With vdW-DF-cx, we obtain for K2PtCl6-type Rb2WCl6 a volume of the conventional unit cell of 946.9 Å³, a number of atoms in the cell of 36 and a volume per atom of 26.30 Å³.
With DFT (r2SCAN), we obtain for BaHg3 (space group P63/mmc) a volume of the conventional unit cell (Z = 2) of 243.7 Å³.
Calculations on ZrSiCSn (space group Pmm2, no. 25) with DFT (PBEsol) yield a volume of the conventional unit cell of 72.33 Å³ and a number of formula units Z of 1.
Calculations on alpha-NaVO3 with r2SCAN+U yield a volume of the conventional unit cell of 554.4 Å³ and a number of formula units Z of 8.
With LAK, we obtain for Ti6AgSb2 (space group P-62m, no. 189) a volume of the conventional unit cell of 170.7 Å³ and a number of atoms in the cell of 9.
Calculations on V6SeS11 (space group P31m, no. 157) with r2SCAN+rVV10 yield a volume of the conventional unit cell of 321.3 Å³ and a number of formula units Z of 1.
With DFT (r2SCAN), we obtain for HfRuTe (space group F-43m) a volume of the conventional unit cell (Z = 4) of 245.5 Å³.
Calculations on Ga2AlAsSb2 (space group P3m1, no. 156) with DFT (PBEsol) yield a volume of the conventional unit cell of 161.1 Å³ and a number of formula units Z of 1.